{"compound": "orthorhombic GeSi5", "space_group": "Imm2, no. 44", "method": "DFT-PBEsol", "maximum first-shell Ge–neighbour separation r_max [Å]": 2.400}